Task: estimate the PBEsol+DMFT result for Zr2MoB6 (P6/mmm).
Answer: electronic heat capacity coefficient γ 12.195 mJ/(mol K²)

Q: What does PBEsol+DMFT give for AgCoW2 (Pmm2) (at 4 GPa)?
A: The electronic heat capacity coefficient γ is 9.948 mJ/(mol K²).